According to r2SCAN, La2MgNi3Sn4 (P-4m2) has a hull distance of 38 meV atom⁻¹, a cohesive energy of 4.22 eV per atom, a DOS(EF) of 0.46 per eV per atom, a bare Sommerfeld coefficient of 11.0 mJ/(mol K²), a density ρ of 7.34 g/cc and a heat of formation with spin-orbit effects included of -0.566 eV per atom.